Compound, Space group, Theory, Result, observed
BiSbSe4, C2/m, r2SCAN+rVV10, density ρ 6.02 g cm⁻³; formation energy ΔE_cp relative to the most competing phases 35 meV/atom; E_coh per atom 2.96 eV per atom, -
V2Ti3O11, "C2/c, monoclinic", r2SCAN+U, density ρ 4.21 g cm⁻³; formation energy ΔE_cp relative to the most competing phases 37 meV/atom, -
RhSc2FeCu2O7, "R3m, rhombohedral", r2SCAN+U, density ρ 5.19 g cm⁻³; formation energy ΔE_cp relative to the most competing phases 32 meV/atom, -
AlFeB, "Cmcm, orthorhombic", r2SCAN meta-GGA, density ρ 5.16 g cm⁻³; formation energy ΔE_cp relative to the most competing phases 99 meV/atom; E_coh per atom 5.00 eV per atom; DOS at the Fermi level 0.23 per eV per atom, -
vanadia, "Cc, monoclinic", r2SCAN+U, density ρ 3.21 g cm⁻³; formation energy ΔE_cp relative to the most competing phases 15 meV/atom, "V2O5 (rhombic, Pmmn): density 3.357 g/cm³ (291 K)"
Mg4MnSe4Te, I-4, HSE06 hybrid DFT, density ρ 3.580 g cm⁻³; mean nearest-neighbour distance 2.598 Å; cell parameter a 9.559 Å; lattice constant c 6.048 Å; average nearest-neighbor distance at the 4-coordinate Mg site 2.631 Å, -
In9Mg, "P-6m2, hexagonal", r2SCAN+rVV10, density ρ 6.94 g cm⁻³; formation energy ΔE_cp relative to the most competing phases 33 meV/atom; E_coh per atom 2.56 eV per atom; DOS at the Fermi level 0.43 per eV per atom, -
Al3InO6, "Pna21, orthorhombic", r2SCAN meta-GGA, density ρ 4.80 g cm⁻³; formation energy ΔE_cp relative to the most competing phases 73 meV/atom; E_coh per atom 5.89 eV per atom, -